{"compound": "Ca3Fe2PbO9", "space_group": "P-3m1, #164", "method": "HSE06", "remark": "another spin order may be lower", "magnetic moment [μB/formula unit]": 6.69}
{"compound": "GaSiTe", "space_group": "R-3m, #166", "method": "r²SCAN+D4", "magnetic moment [μB/formula unit]": 0.00}
{"compound": "Rb5K5Cd3O8", "space_group": "P1, #1", "method": "r2SCAN", "magnetic moment [μB/formula unit]": 0.00}
{"compound": "LiCN (lithium cyanide)", "space_group": "P6_3mc, #186", "method": "r2SCAN", "magnetic moment [μB/formula unit]": 0.00}
{"compound": "WGa4", "space_group": "Im-3m, #229", "method": "r2SCAN", "magnetic moment [μB/formula unit]": 0.00}
{"compound": "Cs3Ni2F7", "space_group": "I4/mmm", "method": "r2SCAN", "magnetic moment [μB/formula unit]": 0.00}
{"compound": "LuScPt2Sb2", "space_group": "P-4m2, #115", "method": "r2SCAN", "magnetic moment [μB/formula unit]": 0.00}
{"compound": "Ga4Al2P4S3", "space_group": "Pmn2_1, #31", "method": "r²SCANh", "magnetic moment [μB/formula unit]": 0.00}
{"compound": "Ge2TaSe4", "space_group": "P6_3/mmc, #194", "method": "r²SCAN+rVV10", "magnetic moment [μB/formula unit]": 0.00}
{"compound": "PrPtSi", "space_group": "I4_1md, #109", "method": "r2SCAN", "remark": "4f moments left out", "magnetic moment [μB/formula unit]": 0.00}
{"compound": "CoPtNi2", "space_group": "R-3m, #166", "method": "PBE", "remark": "another spin order may be lower", "magnetic moment [μB/formula unit]": 3.39}
{"compound": "Cs4PtAu3", "space_group": "P-3m1, #164", "method": "r²SCAN+rVV10", "magnetic moment [μB/formula unit]": 0.00}